Ca3SnSe4 in Pmmm, #47 by r2SCAN => unit-cell volume (8 atoms) 213.4 Å³, volume per atom 26.67 Å³
Hg5Se2Te3 in R3m by PET-OMAD-S+D3(BJ) (machine-learned potential) => conventional cell volume (hexagonal axes) 933.2 Å³, number of atoms in the cell 30, volume per atom 31.11 Å³
Dy4Rh3Pd2Bi4 in P-43m, #215 by r2SCAN => unit cell volume 298.3 Å³, number of formula units Z 1
LaCeIr2Ga6 in Amm2, #38 by HSE06 => volume of the conventional unit cell (Z = 2) 390.4 Å³, volume per atom 19.52 Å³
TaNi2 in P6/mmm, #191 by BEEF-vdW => unit-cell volume 40.01 Å³, number of formula units Z 1
LiAlO2 in I41/amd, #141 by r2SCAN => volume of the conventional unit cell 124.2 Å³, number of formula units Z 4
TaAs in I41md, #109 by PBEsol => unit cell volume (8 atoms) 136.7 Å³
Cd3Be3Se4Te2 in P3m1, #156 by r2SCAN+SOC => unit-cell volume (12 atoms) 296.1 Å³, volume per atom 24.67 Å³
KTlGe in P63/mmc, #194 by r2SCAN+rVV10 => volume of the unit cell (Z = 2) 194.1 Å³
Y2IrAuBi2 in P-4m2, #115 by r2SCAN+D4 => unit cell volume (Z = 1) 151.7 Å³, volume per atom 25.29 Å³
ScIn2YN4 in C2/m, #12 by r2SCAN => unit cell volume 205.8 Å³, number of atoms in the cell 16, volume per atom 12.86 Å³
Y2NiRh4P3 in P-4m2 by r2SCAN => unit-cell volume (Z = 1) 157.4 Å³
CsPF6 in P63/mmc by r2SCAN => volume of the unit cell (Z = 2) 270.1 Å³
MnAl3 in P63/mmc, #194 by r2SCAN => cell volume V 369.1 Å³, number of atoms in the cell 24
β-Co by rSCAN => volume of the unit cell 43.44 Å³, number of atoms in the cell 4, volume per atom 10.86 Å³
C20H36Sn2 in P-1, #2 by r2SCAN+rVV10 => conventional cell volume 502.9 Å³, number of formula units Z 1
L12 Ag3In by PBEsol => unit cell volume (Z = 1) 70.95 Å³
ScInAuAl in Pmmm, #47 by HSE06 => unit cell volume 76.30 Å³, number of formula units Z 1
PdCuIn2 in P63/mmc, #194 by rev-vdW-DF2 => conventional cell volume 148.6 Å³, number of formula units Z 2, volume per atom 18.57 Å³
In2VO5 in Pnma by r2SCAN => unit cell volume 374.1 Å³, number of formula units Z 4
Sr2AlSbO6 in P4/mmm, #123 by r2SCAN => unit cell volume 118.5 Å³, number of atoms in the cell 10, volume per atom 11.85 Å³
CaLa2Y in R-3m, #166 by r2SCAN => unit-cell volume (hexagonal axes, 12 atoms) 455.8 Å³, volume per atom 37.98 Å³
C8H9FN2O3 in P-1, #2 by HSE06+D3 => unit-cell volume 412.3 Å³, number of atoms in the cell 46
Al5B2P2As5 in R3m, #160 by PBEsol => cell volume (hexagonal axes) 820.6 Å³, number of formula units Z 3
SrIn2I4 in C2/m, #12 by PBEsol => cell volume 575.0 Å³, number of atoms in the cell 14
RbSiN2H in Cmce, #64 by r2SCAN+rVV10 => cell volume V 540.4 Å³, number of atoms in the cell 40
HfPd in P21/m, #11 by HSE06 => unit cell volume 74.27 Å³, number of atoms in the cell 4, volume per atom 18.57 Å³
TiIr4Al3 in I4/mmm by HSE06 (remark: doubtful: it relaxed to a cell whose proportions differ from the given one's by over 8%) => unit-cell volume (16 atoms) 219.6 Å³
AlVO4 in P-421m by PBEsol => unit cell volume (12 atoms) 115.8 Å³
PbIn4P4Se in R3m by LDA => conventional cell volume (hexagonal axes, 30 atoms) 812.8 Å³
Cd2HfZrN4 in P2/m, #10 by r2SCAN => volume of the unit cell 102.2 Å³, number of formula units Z 1
Sc6Te4S in C2/m, #12 by r2SCAN => cell volume (22 atoms) 552.7 Å³